DFT results

W–Ca amorphous alloy (78 at.% W and 22 at.% Ca)
functional: r2SCAN
remark: a learned potential made the glass; the alloy has partly unmixed; this method failed its lab check
total thermal conductivity κ at 300 K: 4.50 W/m-K
electronic thermal conductivity κe at T = 300 K: 4.08 W/m-K
phonon contribution to the thermal conductivity at 300 K: 0.42 W/m-K